## polarite (Pd2PbBi)
r²SCAN results
calculated band gap: 0.0 eV

## Nb2Pd8Pt in C2/m
r²SCAN results
bulk modulus: 206 GPa

## La3SbO3 in C2/m, 300 K
r²SCAN results
lattice thermal conductivity within one 100 nm grain (a): 1.4 W/(m K)
lattice thermal conductivity within one 100 nm grain (b): 2.8 W/(m K)
lattice thermal conductivity within one 100 nm grain (c): 1.3 W/(m K)

## PbTa2O6 in P4/mmm, +2.25% strain along the [001] axis, no transverse cell relaxation
r²SCAN results
remark: doubtful: two programs disagree under PBEsol
lowest optical phonon at the zone centre (negative if imaginary): -110.3 cm⁻¹

## CaClI in C2/m, +3% strain applied along the [001] axis
GW (G0W0@HSE06) results
remark: doubtful: the step to a band edge, which was taken from another method's bands, may not hold here
calculated smallest direct gap: 6.502 eV

## AuAsO4 in C2/c, Au vacancy
r2SCAN with HSE06 band edges results
zero phonon line (hole capture at charge 0): 1.94 eV
relaxation energy (hole capture at charge 0): 1.56 eV

## VZnGa in P63/mmc, under 1.5 GPa pressure
r²SCAN results
remark: doubtful
volume: 14 Å³ per atom

## ordered Hf0.2Zr0.8C in I4/mmm
GGA-PBEsol results
elastic constant C33: 506.3 GPa
elastic constant C44: 158.9 GPa
Poisson's ratio (Hill average): 0.207
longitudinal speed of sound in a polycrystal: 7.707 km/s
transverse speed of sound in a polycrystal: 4.683 km/s
elastic Debye temperature: 661.6 K

## RhIr5B4 in C2/m, (001) surface, ending in Ir over Ir and B
r²SCAN results
work function: 5.1 eV

## Nb2VB2 in P4/mbm
r²SCAN results
quadrupole coupling size (V): 1.61 MHz
highest NQR line (V): 0.345 MHz
field gradient Vzz (B): -0.04 ×10²¹ V/m²

## Ga3B2As4Sb in Cm
HSE results
calculated band gap: 1.3 eV

## CaZn2Al2 in P4/mmm
rSCAN results
density of states within about 0.2 eV of the Fermi level: 0.263 states/eV per atom

## YSc5N6 in C2/m, substitutional chromium impurity at the scandium site, Wyck. 4h, x/a = 0, y/b = 0.17, z/c = 0.5
r2SCAN with HSE06 band edges results
transition level below conduction band (+3/+2): 0.94 eV
transition level below conduction band (+2/+1): 0.87 eV
transition level below conduction band (+1/0): 0.81 eV

## CsPuSe2 in R-3m
HSE results
calculated least direct gap: 2.27 eV

## Ca3GaAs3 in P63/m
r2SCAN+rVV10 results
hole mass (in the ab plane): 1.2 m_e
hole mass (along c): 0.67 m_e

## zinc-blende GaSb in F-43m, (110) surface, ending in GaSb over GaSb, from the bulk band edges
r2SCAN+rVV10 results
surface electron affinity: 4.1 eV
lab value: surface electron affinity = 4.06 eV (single crystal, (110) face, photoelectric threshold minus gap)